DFT results

formula & symmetry & method & remark & result \\
\hline
orthorhombic PtSi(101)/hexagonal SrP(10$\bar{1}$0) junction & - & r²SCAN+rVV10 & - & shortest distance across 2.40 Å; interface dipole 2.48 eV \\
Ca$_{6}$AgAl & I4/mmm & r²SCAN & - & bulk modulus 24 GPa \\
Ba$_{2}$ThPoO$_{6}$ & R$\bar{3}$ & r²SCAN & - & theoretical band gap 3.4 eV \\
Ta$_{6}$Fe$_{5}$Rh & Immm & r²SCAN & - & net magnetic moment 0.5 μB/atom \\
ZnGa$_{12}$As$_{2}$Te$_{13}$ & Cm & r²SCAN+rVV10 & - & volume 29 Å³/atom \\
Al$_{3}$Sc(111) deposited on ThH2-type Pt$_{2}$Si(100) & - & r²SCAN+rVV10 & this method failed its lab check & work of separation 3.15 J/m²; work of adhesion (at most twice the metal's surface energy) 3.00 J/m²; contact angle 0 degrees \\
GeOSe & I212121 & r²SCAN & - & hole mass (along b) 0.88 m_e; hole mass (along c) 1.1 m_e; hole mass (along a) 1.3 m_e \\
SrLaAu4 & Immm & r²SCAN & - & unscreened plasma energy of free electrons 4.38 eV; least unscreened plasma energy over polarisations 3.71 eV; lowest plasmon 8.54 eV; plasmonic quality −ε1/ε2 at 633 nm 0.46; sunlight absorbed by an opaque piece 42 %; daylight through a 10 nm film 43 % \\
TaNiAu & Imm2 & r²SCAN & - & interband ε2 (3 eV) 27; interband ε2 (5 eV) 9.4 \\
Mg$_{4}$Fe$_{3}$GaO$_{4}$(BO$_{3}$)$_{4}$ & Pm & HSE06, on the structure from r²SCAN+U, of the electrons alone, at long wavelengths & - & refractive index 1.870; birefringence 0.058 \\
Mg$_{3}$MnS$_{4}$ & P$\bar{4}$3m & r²SCAN & - & mean spins with what they induce (Mn) 5 μB \\
YSc$_{2}$SnB & P4/mmm & r²SCAN & - & colour CIELAB (L*) 74; colour CIELAB (a*) 2; colour CIELAB (b*) -3; colour CIELAB (C*) 4 \\
chalcopyrite ZnSnAs$_{2}$ & - & HSE06 + SOC & - & undoped conductivity over relaxation time (a, 600 K) 0.0031 ×10¹⁸ per Ω m s; undoped conductivity over relaxation time (a, 900 K) 0.055 ×10¹⁸ per Ω m s; undoped conductivity over relaxation time (c, 600 K) 0.0029 ×10¹⁸ per Ω m s; undoped conductivity over relaxation time (c, 900 K) 0.052 ×10¹⁸ per Ω m s \\
Y2TiAl3 & R-3m & r²SCAN & - & largest spin moment within a sphere 0.69 μB \\
Tl$_{3}$TaTe$_{4}$ & Pnma & HSE06 & - & theoretical band gap 1.9 eV \\
La$_{2}$Cu$_{2}$O$_{2}$SeS & P4mm & r²SCAN & - & elastic constant (C11) 175 GPa; elastic constant (C12) 47.4 GPa; elastic constant (C13) 58.7 GPa; elastic constant (C33) 108 GPa; elastic constant (C44) 32.8 GPa; elastic constant (C66) 44.1 GPa \\